Computed values

## 2H-WTe2 [P63/mmc], temperature: 600, bands: hse06, carriers: electrons, doping: 19
phonons at Γ and the response to a field (r2SCAN+D4) results
static permittivity, as AMSET was given it: 15.0
polar phonon's effective energy: 27 meV

## orthorhombic AsCa3N [Pnma, #62]
phonons at Γ and the response to a field (r2SCAN+rVV10) results
static permittivity, as AMSET was given it: 24.0
polar phonon's effective energy: 37 meV